Simulation summary

monoclinic Mg2CdZnS4 [C2/m, monoclinic] by r2SCAN → volume of the unit cell (16 atoms) 287.4 Å³, volume per atom 17.96 Å³
GaAl3N3As [P3m1] by rVV10 → unit cell volume 113.7 Å³, number of atoms in the cell 8
hexagonal SrIn2As2 [P6_3/mmc, hexagonal] by RPBE → unit cell volume (Z = 2) 304.8 Å³, volume per atom 30.48 Å³
rhombohedral Ga3Al5N7As [R3m, rhombohedral] by PBEsol → cell volume (hexagonal axes) 570.4 Å³, number of formula units Z 3, volume per atom 11.88 Å³